First-principles data

At the r2SCAN+U level, Na5Co3F12 [P-62m] shows a Co 3d partial density of states at the Fermi level per eV per Co atom of 2.75 and a F 2p partial density of states at the Fermi level per eV per F atom of 0.11.
At the r²SCAN level, AgCo2Te4 [Fd-3m, no. 227] shows an Ag 4d partial density of states at the Fermi level per eV per Ag atom of 0.087, a Co 3d partial density of states at the Fermi level per eV per Co atom of 0.33, a Te 5s partial density of states at the Fermi level per eV per Te atom of 0.005 and a Te 5p partial density of states at the Fermi level per eV per Te atom of 0.38.
According to r²SCAN, Ba6MgAu2 [Immm, no. 71] has a Ba 5d partial density of states at the Fermi level per eV per Ba atom of 0.80 and an Au 5d partial density of states at the Fermi level per eV per Au atom of 0.029.
According to r²SCAN, Sr3Ir3Zn [Cmcm, no. 63] has a Sr 4d partial density of states at the Fermi level per eV per Sr atom of 0.21, an Ir 5d partial density of states at the Fermi level per eV per Ir atom of 0.80 and a Zn 3d partial density of states at the Fermi level per eV per Zn atom of 0.019.
At the r²SCAN level, Mn6FeIr [P4/mmm] shows a Mn 3d partial density of states at the Fermi level per eV per Mn atom of 0.36, a Fe 3d partial density of states at the Fermi level per eV per Fe atom of 0.40 and an Ir 5d partial density of states at the Fermi level per eV per Ir atom of 0.20.
At the r²SCAN level, W2C [Pbcn] shows a W 5d partial density of states at the Fermi level per eV per W atom of 0.61 and a C 2p partial density of states at the Fermi level per eV per C atom of 0.091.
At the r²SCAN level, CaNi4AsP2 [P4/mmm, no. 123] shows a Ca 3d partial density of states at the Fermi level per eV per Ca atom of 0.28, a Ni 3d partial density of states at the Fermi level per eV per Ni atom of 0.71, an As 4s partial density of states at the Fermi level per eV per As atom of 0.030, an As 4p partial density of states at the Fermi level per eV per As atom of 0.46 and a P 3p partial density of states at the Fermi level per eV per P atom of 0.29.
At the r²SCAN level, Mn2Pt9Al [P4/mmm, no. 123] shows a Mn 3d partial density of states at the Fermi level per eV per Mn atom of 0.23, a Pt 5d partial density of states at the Fermi level per eV per Pt atom of 0.82 and an Al 3p partial density of states at the Fermi level per eV per Al atom of 0.10.
At the r²SCAN level, VPd9Sn2 [P4/mmm] shows a V 3d partial density of states at the Fermi level per eV per V atom of 1.01, a Pd 4d partial density of states at the Fermi level per eV per Pd atom of 0.16, a Sn 5s partial density of states at the Fermi level per eV per Sn atom of 0.034 and a Sn 5p partial density of states at the Fermi level per eV per Sn atom of 0.26.
At the r²SCAN level, Y3Sc3IrTe2 [P-62m, no. 189] shows an Y 4d partial density of states at the Fermi level per eV per Y atom of 0.88, a Sc 3d partial density of states at the Fermi level per eV per Sc atom of 0.98, an Ir 5d partial density of states at the Fermi level per eV per Ir atom of 0.37, a Te 5s partial density of states at the Fermi level per eV per Te atom of 0.005 and a Te 5p partial density of states at the Fermi level per eV per Te atom of 0.049.
According to r²SCAN, Sc3Cu2Ga4 [C2/m, no. 12] has a Sc 3d partial density of states at the Fermi level per eV per Sc atom of 0.87, a Cu 3d partial density of states at the Fermi level per eV per Cu atom of 0.12, a Ga 4s partial density of states at the Fermi level per eV per Ga atom of 0.021 and a Ga 4p partial density of states at the Fermi level per eV per Ga atom of 0.22.
At the r²SCAN level, MnNi14Ir [Amm2] shows a Mn 3d partial density of states at the Fermi level per eV per Mn atom of 0.37, a Ni 3d partial density of states at the Fermi level per eV per Ni atom of 1.04 and an Ir 5d partial density of states at the Fermi level per eV per Ir atom of 0.81.
According to r²SCAN, Ca2RhIr3As4 [P-4m2, no. 115] has a Ca 3d partial density of states at the Fermi level per eV per Ca atom of 0.24, a Rh 4d partial density of states at the Fermi level per eV per Rh atom of 0.85, an Ir 5d partial density of states at the Fermi level per eV per Ir atom of 0.46, an As 4s partial density of states at the Fermi level per eV per As atom of 0.026 and an As 4p partial density of states at the Fermi level per eV per As atom of 0.28.
At the r²SCAN level, Nd5Ga3 [I4/mcm, no. 140] shows a Nd 5d partial density of states at the Fermi level per eV per Nd atom of 1.20, a Ga 4s partial density of states at the Fermi level per eV per Ga atom of 0.028 and a Ga 4p partial density of states at the Fermi level per eV per Ga atom of 0.43.
At the r²SCAN level, Heusler LaAu2In [Fm-3m, no. 225] shows a La 5d partial density of states at the Fermi level per eV per La atom of 0.67, a La 4f partial density of states at the Fermi level per eV per La atom of 0.068, an Au 5d partial density of states at the Fermi level per eV per Au atom of 0.084, an In 5s partial density of states at the Fermi level per eV per In atom of 0.027 and an In 5p partial density of states at the Fermi level per eV per In atom of 0.63.
At the r²SCAN level, Ca2Cu3 [Cmce, no. 64] shows a Ca 3d partial density of states at the Fermi level per eV per Ca atom of 0.48 and a Cu 3d partial density of states at the Fermi level per eV per Cu atom of 0.081.
According to r²SCAN, Sc4Rh2PtZn [R-3m, no. 166] has a Sc 3d partial density of states at the Fermi level per eV per Sc atom of 0.37, a Rh 4d partial density of states at the Fermi level per eV per Rh atom of 0.38, a Pt 5d partial density of states at the Fermi level per eV per Pt atom of 0.18 and a Zn 3d partial density of states at the Fermi level per eV per Zn atom of 0.008.
According to r²SCAN, Mg6ZnSn [Amm2, no. 38] has a Zn 3d partial density of states at the Fermi level per eV per Zn atom of 0.007, a Sn 5s partial density of states at the Fermi level per eV per Sn atom of 0.042 and a Sn 5p partial density of states at the Fermi level per eV per Sn atom of 0.52.
At the r²SCAN level, La4Rh2Ag5 [P2/m, no. 10] shows a La 5d partial density of states at the Fermi level per eV per La atom of 0.76, a La 4f partial density of states at the Fermi level per eV per La atom of 0.060, a Rh 4d partial density of states at the Fermi level per eV per Rh atom of 0.20 and an Ag 4d partial density of states at the Fermi level per eV per Ag atom of 0.034.
At the r²SCAN level, Ca2Ni3Sn5 [Cmc2_1, no. 36] shows a Ca 3d partial density of states at the Fermi level per eV per Ca atom of 0.20, a Ni 3d partial density of states at the Fermi level per eV per Ni atom of 0.29, a Sn 5s partial density of states at the Fermi level per eV per Sn atom of 0.040 and a Sn 5p partial density of states at the Fermi level per eV per Sn atom of 0.24.
At the r²SCAN level, Y2IrZn16 [R3m] shows an Y 4d partial density of states at the Fermi level per eV per Y atom of 1.14, an Ir 5d partial density of states at the Fermi level per eV per Ir atom of 0.61 and a Zn 3d partial density of states at the Fermi level per eV per Zn atom of 0.011.
At the r2SCAN+rVV10 level, Rb3SnBiSb2 [Cm, no. 8] shows a Sn 5s partial density of states at the Fermi level per eV per Sn atom of 0.004, a Sn 5p partial density of states at the Fermi level per eV per Sn atom of 0.019, a Bi 6s partial density of states at the Fermi level per eV per Bi atom of 0.001, a Bi 6p partial density of states at the Fermi level per eV per Bi atom of 0.039, a Sb 5s partial density of states at the Fermi level per eV per Sb atom of 0.007 and a Sb 5p partial density of states at the Fermi level per eV per Sb atom of 0.050.
According to r²SCAN, Fe5IrAl6 [Cmmm, no. 65] has a Fe 3d partial density of states at the Fermi level per eV per Fe atom of 0.45, an Ir 5d partial density of states at the Fermi level per eV per Ir atom of 0.17 and an Al 3p partial density of states at the Fermi level per eV per Al atom of 0.10.
According to r2SCAN+rVV10, MgBi2 [C2/m] has a Bi 6s partial density of states at the Fermi level per eV per Bi atom of 0.027 and a Bi 6p partial density of states at the Fermi level per eV per Bi atom of 0.51.
According to r2SCAN+rVV10, Sr2RhGe [R3m] has a Sr 4d partial density of states at the Fermi level per eV per Sr atom of 0.57, a Rh 4d partial density of states at the Fermi level per eV per Rh atom of 0.80, a Ge 4s partial density of states at the Fermi level per eV per Ge atom of 0.044 and a Ge 4p partial density of states at the Fermi level per eV per Ge atom of 0.88.
According to r²SCAN, Ho2NiAs2 [P6_3/mmc, no. 194] has a Ho 5d partial density of states at the Fermi level per eV per Ho atom of 0.32, a Ni 3d partial density of states at the Fermi level per eV per Ni atom of 0.24, an As 4s partial density of states at the Fermi level per eV per As atom of 0.001 and an As 4p partial density of states at the Fermi level per eV per As atom of 0.070.
According to r²SCAN, MgIn5S8 [F-43m, no. 216] has an In 5s partial density of states at the Fermi level per eV per In atom of 0.23, an In 5p partial density of states at the Fermi level per eV per In atom of 0.075 and a S 3p partial density of states at the Fermi level per eV per S atom of 0.10.
According to r²SCAN, V2WMn [F-43m] has a V 3d partial density of states at the Fermi level per eV per V atom of 0.60, a W 5d partial density of states at the Fermi level per eV per W atom of 0.32 and a Mn 3d partial density of states at the Fermi level per eV per Mn atom of 0.35.
According to r²SCAN, famatinite-type Cu3AsSe4 has a Cu 3d partial density of states at the Fermi level per eV per Cu atom of 0.19, an As 4s partial density of states at the Fermi level per eV per As atom of 0.11, an As 4p partial density of states at the Fermi level per eV per As atom of 0.027 and a Se 4p partial density of states at the Fermi level per eV per Se atom of 0.27.
According to r²SCAN, MgIrGa [I2_12_12_1, no. 24] has an Ir 5d partial density of states at the Fermi level per eV per Ir atom of 0.33, a Ga 4s partial density of states at the Fermi level per eV per Ga atom of 0.027 and a Ga 4p partial density of states at the Fermi level per eV per Ga atom of 0.24.
According to r²SCAN, Sc4GaSnC2 [P-6m2, no. 187] has a Sc 3d partial density of states at the Fermi level per eV per Sc atom of 0.13, a Ga 4s partial density of states at the Fermi level per eV per Ga atom of 0.044, a Ga 4p partial density of states at the Fermi level per eV per Ga atom of 0.31, a Sn 5s partial density of states at the Fermi level per eV per Sn atom of 0.033, a Sn 5p partial density of states at the Fermi level per eV per Sn atom of 0.25 and a C 2p partial density of states at the Fermi level per eV per C atom of 0.013.
At the r²SCAN level, SrNi4Sn6 [I-42m, no. 121] shows a Sr 4d partial density of states at the Fermi level per eV per Sr atom of 0.37, a Ni 3d partial density of states at the Fermi level per eV per Ni atom of 0.62, a Sn 5s partial density of states at the Fermi level per eV per Sn atom of 0.11 and a Sn 5p partial density of states at the Fermi level per eV per Sn atom of 0.36.